r²SCAN run on orthorhombic SrLaIn [Pnma, #62] finished: localised surface plasmon Q factor (−ε_1/ε_2) for 633 nm light = 0.21, solar absorptivity of the opaque material = 45 %, visible light transmission (VLT) through a 10 nm film = 28 %, hyperbolic bandwidth = 0.00 eV, absorptive part ε_2 of the interband dielectric function averaged from 800 to 2500 nm = 29